DFT results

Fe3Zn intermetallic in Fm-3m by PBEsol+SOC → DOS within ~0.2 eV of E_F 1.014 states/eV per atom, maximum atom-resolved spin moment 2.280 μ_B, maximum absolute m_orb over all atomic sites 0.072 μ_B
Sc2TiO in P63/mmc, -1% biaxial strain in the (0001) plane by WC → DOS within ~0.2 eV of E_F 0.888 states/eV per atom
MgY2Cd intermetallic in P4mm by AM05 → DOS within ~0.2 eV of E_F 1.069 states/eV per atom, avg. Fermi velocity v_F 3.478 10⁵ m/s
Ti2TaMn intermetallic in P4/mmm, (110) surface plane, 4.2 Å thick film by optB88-vdW → DOS within ~0.2 eV of E_F 1.232 states/eV per atom